Calculated properties

chalcopyrite GaCuS2 by rev-vdW-DF2 → cell volume 302.2 Å³, number of formula units Z 4